Simulation summary

We ran r2SCAN with spin–orbit coupling on F2NaO2Sb (space group P21/c) and found that its valence spin splitting is 0.00 meV, its valence spin splitting coefficient α is 0.00 eV Å, its conduction spin splitting is 0.00 meV and its conduction spin splitting coefficient α is 0.00 eV Å.

When Mg6Ga5Sn (space group Cmmm) is calculated with DFT-r2SCAN, the colour CIELAB (L*) is 88, the colour CIELAB (a*) is 3, the colour CIELAB (b*) is -2 and the colour CIELAB (C*) is 4.

When AlSbO4 (space group Cmmm) is calculated with DFT-r2SCAN, the bulk modulus is 226 GPa.

We ran r2SCAN+rVV10 on a Pt(100) [Fm-3m]/Bi2MoO6(110) [Pca21] junction and found that its shortest distance across is 2.05 Å and its interface dipole is 0.941 eV.

We ran r2SCAN+rVV10 on a Cu2O(110) [Pn-3m]/MgO(100) [Fm-3m] junction and found that its work of separation is 0.93 J/m², its shortest distance across is 2.03 Å and its interface dipole is 0.73 eV.

We ran DFT-PBEsol on AlInTe3 (space group P21/m) (on the lattice of BiAlTe3) and found that its lowest optical phonon at the zone centre (negative if imaginary) is 22.62 cm⁻¹.

We ran DFT-r2SCAN on P2PtSi3 (space group P1) and found that its mean Bader charge (Pt) is -1.27 e, its mean Bader charge (Si) is 1.36 e and its mean Bader charge (P) is -1.41 e.

We ran r2SCAN with HSE06 band edges on Cl replacing O in magnesium niobate (space group Pbcn) (site 8d at 0.08 0.12 0.59) (remark: further charges may be stable) and found that its transition level above valence band (+1/0) is 3.81 eV and its transition level below conduction band (+1/0) is 1.39 eV.

We ran DFT-r2SCAN on a (110)-oriented MoWZr surface (space group Imma) (top layer Zr, then WMo) and found that its work function is 3.49 eV.

We ran r2SCAN+rVV10 on C2/m CuAl(11-2) on I41/amd Sn(110) and found that its work of separation is 2.06 J/m² and its shortest distance across is 2.60 Å.

When Cd4SnTe5 (space group R3m) is calculated with DFT-HSE06, the volume is 37.3 Å³ per atom.

We ran DFT-HSE06 on BiGa(BO3)2 (space group C2) and found that its calculated band gap is 5.56 eV.

We ran DFT-HSE06 on Mg on Cu's site next to Zn on Cu's site in Cu2O (space group Pn-3m) and found that its binding energy (positive if they attract) (Mg_Cu(+1) + Zn_Cu(+1) → Mg_Cu–Zn_Cu(+2)) is -0.26 eV.

When N8ScZr6 (space group Fm-3m) is calculated with DFT-r2SCAN (remark: metallic, and in good metals electrons carry most of the heat), the electronic thermal conductivity by Wiedemann Franz at 300 K is 40 W/(m K), the bulk over shear modulus is 1.41, the longitudinal sound speed is 8.63 km/s, the transverse sound speed is 5.21 km/s, the mean sound speed is 5.76 km/s, the Debye temperature is 739 K and the minimum lattice thermal conductivity is 2.0 W/(m K).

We ran MACE-MPA-0 (machine-learned potential) on BrClCsCu (space group Cmcm) and found that its bulk modulus is 18 GPa.

When a Cs2TeBr6(111) [Fm-3m]/GaAs(111)A [F-43m] junction, coincidence cell 2 is calculated with r2SCAN+rVV10, the work of separation is 0.417 J/m², the shortest distance across is 2.88 Å and the interface dipole is -0.576 eV.

We ran r2SCAN+rVV10 shifted to the HSE06 gap on Na3Ce2TiSe6 (space group C2/m) and found that its calculated onset above band gap is 0.14 eV, its onset of direct absorption at 10 per μm is 2.41 eV, its direct absorption at 589 nm is 0.00 per μm and its efficiency of an ideal solar cell 0.5 μm thick by direct absorption is 14.0 %.

We ran DFT-r2SCAN on CCa4N4 (space group Pnma) and found that its rms displacement at 298 K (N, a) is 0.095 Å, its rms displacement at 298 K (N, b) is 0.115 Å and its rms displacement at 298 K (N, c) is 0.112 Å.

We ran DFT-r2SCAN on MoPdTi6 (space group I4/mmm) and found that its field gradient Vzz (Mo) is -7.85 ×10²¹ V/m², its field gradient's asymmetry (Mo) is 0.00, its quadrupole coupling size (Mo) is 4.18 MHz, its highest NQR line (Mo) is 1.25 MHz, its field gradient Vzz (Pd) is 2.42 ×10²¹ V/m² and its field gradient's asymmetry (Pd) is 0.00.

We ran DFT-r2SCAN on Ba2Au17 (space group R-3m) (no spin) and found that its shear modulus is 20.5 GPa and its Young's modulus is 58 GPa.

We ran r2SCAN+U on Mn2O7Pt2 (space group Fd-3m) and found that its mean Bader basin volume (Mn) is 9.1 Å³, its mean Bader basin volume (Pt) is 12.4 Å³ and its mean Bader basin volume (O) is 10.7 Å³.

When TiTe2 (space group P63mc) is calculated with r2SCAN+rVV10, the plasma frequency is 2.60 eV, the rms Fermi velocity is 3.91 ×10⁵ m/s, the resistivity times mean free path is 31.3 ×10⁻¹⁶ Ω m², the lowest plasma frequency is 0.75 eV, the highest plasma frequency is 3.14 eV and the resistivity times mean free path along best axis is 21.6 ×10⁻¹⁶ Ω m².

We ran r2SCAN+rVV10 on HfK4Se4 (space group P42/nmc) and found that its energy above hull is 6 meV/atom, its cohesive energy is 3.85 eV/atom, its density is 3.53 g/cm³ and its formation energy with spin-orbit coupling is -1.497 eV/atom.

We ran DFT-r2SCAN on CuLi3S2 (space group Ibam) and found that its mean Bader basin volume (Li) is 3.6 Å³, its mean Bader basin volume (Cu) is 18.2 Å³ and its mean Bader basin volume (S) is 33.6 Å³.

We ran r2SCAN+U on F6FeRe (space group C2/m) and found that its magnetisation is 0.10 T.

When Pb5STe4 (space group R3m) is calculated with DFT-PBEsol (remark: doubtful: the gap is so narrow that the bands may be inverted), the electron effective mass is 0.35 electron masses.

We ran r2SCAN+rVV10 on an YSi2(001) [I41/amd]/MgPd(100) [Pm-3m] junction and found that its work of separation is 3.50 J/m², its shortest distance across is 2.32 Å and its contact potential is -0.01 eV.

We ran r2SCAN+rVV10 on amorphous In67Ga14Zn11Al8 oxide (remark: a learned potential made the glass) and found that its density is 6.34 g/cm³.

We ran r2SCAN+U on CuNi3O6 (space group Cmmm) and found that its volume is 9.5 Å³ per atom.

We ran r2SCAN+rVV10 on melt-quenched amorphous As10Sb24Se8Te58 (remark: a learned potential made the glass; this method failed its lab check; its conductivities tend to be low) and found that its Allen-Feldman thermal conductivity (600 K) is 0.148 W/(m K).

We ran DFT-PBEsol on C4OsSc3 (space group Immm) and found that its magnetic moment is 0.00 μB per atom.

We ran r2SCAN with spin–orbit coupling on holes in YAgMo2O8 (space group C2/m) and found that its Seebeck coefficient at 900 K (doping 1e+18 per cm³) is 770 μV/K, its Seebeck coefficient at 900 K (doping 1e+19 per cm³) is 572 μV/K, its Seebeck coefficient at 900 K (doping 1e+20 per cm³) is 373 μV/K and its Seebeck coefficient at 900 K (doping 1e+21 per cm³) is 173 μV/K.